DFT results

[r2SCAN] ZnC4O4·2H2O in C2/c: mean longitudinal polar phonon = 55 meV
[r2SCAN+rVV10 and r2SCAN] rhombohedral Bi2Te3 in R-3m: mean longitudinal polar phonon = 15 meV
[r2SCAN] BLiSi2 in P4_2/nmc: mean longitudinal polar phonon = 53 meV